Q: What does PET-OMat-S (machine-learned potential) give for MgDy2S3 (P-3m1)?
A: The unit-cell volume (Z = 1) is 120.8 Å³.

Q: What does revTPSS give for FeGe2 (I4/mcm)?
A: The unit-cell volume is 164.6 Å³ and the number of atoms in the cell is 12.